Computed values

We ran r²SCAN on B8Mo3Ti (Pm) and found that its volume of the conventional unit cell (36 atoms) is 316.4 Å³. We ran r²SCAN on H7P3Si4 (R3) and found that its volume of the conventional unit cell (hexagonal axes, Z = 3) is 696.4 Å³. When BaNiS3 (P63/mmc) is calculated with GGA-PBEsol, the volume of the conventional unit cell (Z = 2) is 204.7 Å³. We ran PET-MAD-S 1.6+D3(BJ) (machine-learned potential) on MoSe4W (Pmmn) and found that its volume of the conventional unit cell is 249.6 Å³ and its number of formula units Z is 2.